Q: What does r2SCAN+rVV10 with HSE06 band edges give for substitutional Mg on the In site (Mg_{In}) in GaInCu₂Te₂Se₂ (space group C2) (in the growth limit that most favours this defect)?
A: The energy of defect formation with the Fermi level at the gap centre is 0.31 eV.

Task: estimate the r2SCAN with HSE06 band edges result for antisite Sr on the Cu sublattice (Sr_{Cu}) in CuSr₂O₂Br (space group R-3m) (in the growth limit that most favours this defect).
Answer: energy of defect formation with the Fermi level at the gap centre 2.45 eV

Q: What does r2SCAN+rVV10 with HSE06 band edges give for a vacant Al site (Va_{Al}) in AlIn₂Sb₃ (space group I-4m2) (in the growth limit that most favours this defect) (remark: further charges may be stable)?
A: The energy of defect formation with the Fermi level at the gap centre is 1.82 eV.

Q: What does r2SCAN with HSE06 band edges give for substitutional Li on the Sr site (Li_{Sr}) in Ruddlesden-Popper strontium orthotitanate (in the growth limit that most favours this defect)?
A: The energy of defect formation with the Fermi level at the gap centre is 1.42 eV.

Task: estimate the r2SCAN with HSE06 band edges result for antisite Ga on the Al sublattice (Ga_{Al}) in Al₂GaAs₃ (space group Cc) (4a site (0.5, 0.08, 0.5), most favorable growth conditions for the defect).
Answer: energy of defect formation with the Fermi level at the gap centre -0.02 eV

Task: estimate the r2SCAN with HSE06 band edges result for S on P's site in Cu4SnP10 (space group R3m) (site 9b at 0.16 0.84 0.83, in the growth that favours it most).
Answer: energy of defect formation with the Fermi level at the gap centre 0.58 eV

Q: What does r2SCAN with HSE06 band edges give for Er on Na's site in NaErS2 (space group R-3m) (in the growth that favours it most) (remark: further charges may be stable)?
A: The energy of defect formation with the Fermi level at the gap centre is -1.98 eV.

Q: What does r2SCAN with HSE06 band edges give for Cl on O's site in Ge2SiO6 (space group C2/c) (site 8f at 0.25 0.05 0.71, in the growth that favours it most)?
A: The energy of defect formation with the Fermi level at the gap centre is 1.20 eV.

Task: estimate the r2SCAN+rVV10 with HSE06 band edges result for interstitial Mg in Mg3HgSe4 (space group P-43m) (in the growth that favours it most) (remark: further charges may be stable).
Answer: energy of defect formation with the Fermi level at the gap centre 1.21 eV

Task: estimate the r2SCAN with HSE06 band edges result for a vacant O site (Va_{O}) in Ta₃NaO₈ (space group Ibam) (Wyckoff 16k, (x, y, z) = (0.19, 0.36, 0.3), lowest defect E_f over the allowed chemical potential range) (remark: further charges may be stable).
Answer: energy of defect formation with the Fermi level at the gap centre -2.12 eV

Q: What does r2SCAN with HSE06 band edges give for Li on Sr's site in Ba2SrO3 (space group Immm) (in the growth that favours it most)?
A: The energy of defect formation with the Fermi level at the gap centre is 0.47 eV.

Q: What does r2SCAN with HSE06 band edges give for interstitial S in ZnGa2S4 (space group P-42m) (in the growth that favours it most)?
A: The energy of defect formation with the Fermi level at the gap centre is 2.03 eV.

Q: What does r2SCAN with HSE06 band edges give for a vacant O site (Va_{O}) in Nb₂P₄O₁₅ (space group P2₁) (2a site (0.48, 0.77, 0.72), most favorable growth conditions for the defect) (remark: further charges may be stable)?
A: The energy of defect formation with the Fermi level at the gap centre is -0.21 eV.

Task: estimate the r2SCAN with HSE06 band edges result for a H interstitial defect (Hᵢ) in Zr₇Cu₄S₁₆ (space group R3m) (in the growth limit that most favours this defect).
Answer: energy of defect formation with the Fermi level at the gap centre 0.47 eV

Task: estimate the r2SCAN+rVV10 with HSE06 band edges result for a H interstitial defect (Hᵢ) in SmNa₃Br₆ (space group R-3) (in the growth limit that most favours this defect).
Answer: energy of defect formation with the Fermi level at the gap centre 2.13 eV

Q: What does r2SCAN+rVV10 with HSE06 band edges give for substitutional Ta on the W site (Ta_{W}) in 2H-tungsten telluride (in the growth limit that most favours this defect)?
A: The energy of defect formation with the Fermi level at the gap centre is -0.09 eV.

Q: What does r2SCAN+rVV10 with HSE06 band edges give for substitutional S on the Cl site (S_{Cl}) in Ta₃In₂Cl₉ (space group C2/m) (at (0, 0.27, 0), Wyckoff 4g, synthesis conditions most conducive to this defect) (remark: further charges may be stable)?
A: The energy of defect formation with the Fermi level at the gap centre is -0.09 eV.

Q: What does r2SCAN with HSE06 band edges give for Sn on Bi's site in Bi5O7(NO3) (space group P21/c) (site 4e at 0.3 0.56 0.41, in equilibrium with the phases into which the crystal would decompose)?
A: The energy of defect formation with the Fermi level at the gap centre is 2.52 eV.

Task: estimate the r2SCAN with HSE06 band edges result for substitutional Ti on the Si site (Ti_{Si}) in 21R-silicon carbide (3a site (0, 0, 0.62), most favorable growth conditions for the defect).
Answer: energy of defect formation with the Fermi level at the gap centre 2.23 eV

Task: estimate the r2SCAN with HSE06 band edges result for a vacant Sb site (Va_{Sb}) in LaBa₂SbO₆ (space group R-3) (in the growth limit that most favours this defect) (remark: further charges may be stable).
Answer: energy of defect formation with the Fermi level at the gap centre 3.90 eV

Task: estimate the r2SCAN with HSE06 band edges result for a vacant Bi site (Va_{Bi}) in GaBi₂₅O₃₉ (space group P1) (1a site (0.25, 0.07, 0.58), most favorable growth conditions for the defect) (remark: further charges may be stable).
Answer: energy of defect formation with the Fermi level at the gap centre 1.21 eV

Q: What does r2SCAN with HSE06 band edges give for substitutional Eu on the La site (Eu_{La}) in AlScLa₂O₆ (space group P2₁/c) (in the growth limit that most favours this defect)?
A: The energy of defect formation with the Fermi level at the gap centre is 0.22 eV.

Q: What does r2SCAN with HSE06 band edges give for O vacancy in Bi6MgO8(SO4)2 (space group C2) (site 2b at 0 0.28 0.5, in the growth that favours it most) (remark: further charges may be stable)?
A: The energy of defect formation with the Fermi level at the gap centre is 0.64 eV.

Task: estimate the r2SCAN with HSE06 band edges result for substitutional Pm on the Bi site (Pm_{Bi}) in VMgBiO₅ (space group P2₁/c) (in the growth limit that most favours this defect) (remark: further charges may be stable).
Answer: energy of defect formation with the Fermi level at the gap centre 0.81 eV